Simulation summary

- Sr2FeO2F2 (space group I4/mmm): GGA-PBEsol unit cell volume 197.9 Å³, number of formula units Z 2
- tetragonal BaO2 (space group I4/mmm): CHGNet 0.3.0 (machine-learned potential) cell volume 104.3 Å³, number of formula units Z 2
- Ta2Co9Ni (space group P4/mmm): GGA-PBEsol cell volume V (12 atoms) 135.6 Å³
- monoclinic N2Zn3 (space group C2/m): r²SCAN unit-cell volume (Z = 6) 330.5 Å³, volume per atom 11.02 Å³
- SnO2 (space group Fd-3m): r²SCAN unit cell volume (48 atoms) 715.5 Å³
- RbSrBr2Cl (space group Cmcm): r2SCAN+rVV10 unit cell volume (Z = 4) 686.4 Å³
- cubic Li3TaTe4 (space group P-43m): r²SCAN volume of the conventional unit cell (8 atoms) 292.6 Å³
- ZrPdAuTl (space group F-43m): r²SCAN unit cell volume (Z = 4) 304.9 Å³, volume per atom 19.06 Å³
- monoclinic BaGa4Se7 (space group Pc): SCAN unit cell volume (24 atoms) 642.5 Å³
- rhombohedral ordered Ga0.6Al0.4As0.8Sb0.2 (space group R3m): PET-OMat-S+D3(BJ) (machine-learned potential) unit cell volume (hexagonal axes, 30 atoms) 723.2 Å³, volume per atom 24.11 Å³
- Ag2GeTe3 (space group Cmc21): r²SCAN cell volume 753.6 Å³, number of formula units Z 4
- rhombohedral Al2B5N6P (space group R3m): r²SCAN unit cell volume (hexagonal axes, Z = 3) 336.3 Å³
- rock-salt CdS (space group Fm-3m): r²SCAN volume of the conventional unit cell (Z = 4) 163.1 Å³, volume per atom 20.39 Å³
- L12 Ni3Fe (space group Pm-3m): GGA-PBEsol cell volume V 42.42 Å³, number of formula units Z 1
- orthorhombic Be3NbNi2 (space group Pmn21): r²SCAN unit cell volume 123.1 Å³, number of formula units Z 2
- tetragonal Cu2HfZr (space group P4mm): MS-B86bl volume of the conventional unit cell 67.40 Å³, number of formula units Z 1, volume per atom 16.85 Å³
- Ca3Mg2Ag (space group P4/mmm): r²SCAN cell volume 174.3 Å³, number of formula units Z 1
- hexagonal B2Tb (space group P6/mmm): LAK cell volume 37.44 Å³, number of formula units Z 1
- tetragonal O2PbZr2 (space group I4/mmm): HSE cell volume V (Z = 2) 161.4 Å³, volume per atom 16.14 Å³
- SnS (space group Pnma): HSE06+D3 volume of the conventional unit cell (8 atoms) 184.5 Å³
- rhombohedral Ga2LaO6Y (space group R32): GGA-PBE unit cell volume (hexagonal axes) 354.0 Å³, number of formula units Z 3
- Sr3LaMn4O12 (space group Pmm2): r2SCAN+U volume of the conventional unit cell (20 atoms) 225.2 Å³
- Ti3MoCo2Ge3 (space group Amm2): GGA-PBEsol volume of the unit cell 251.4 Å³, number of atoms in the cell 18
- monoclinic CoNb2Se6 (space group C2/m): r2SCAN+rVV10 cell volume V (Z = 2) 393.1 Å³, volume per atom 21.84 Å³